Simulation summary

Mo<sub>2</sub>O<sub>11</sub>V<sub>2</sub> (space group Imm2) by r2SCAN, of the electrons alone, at long wavelengths → birefringence 0.314, refr. index 2.279
O<sub>2</sub>Si (space group I-42d) by r2SCAN, of the electrons alone, at long wavelengths → birefringence 0.032, refr. index 1.486; vs measured: O2Si (amorphous, fused silica glass): refractive index = 1.458 (at 589 nm); O2Si (quartz, P3121): size of the birefringence = 0.009 (approximate value)
As<sub>2</sub>Rb<sub>2</sub>Zr (space group P-4m2) by r2SCAN, of the electrons alone, at long wavelengths → birefringence 0.685, refr. index 2.770